Computed values

Crystal	Space group	System	Method	Lowest optical phonon at the zone centre (negative if imaginary) [cm⁻¹]
Sb2SSeTe	P21/m, no. 11	under biaxial strain of +1% in the (010) plane	r2SCAN+D3(BJ)	30.07
AuYSrSTe$_2$	Cmcm	-	PET-OMAD-S+D3(BJ) (machine-learned potential)	38.23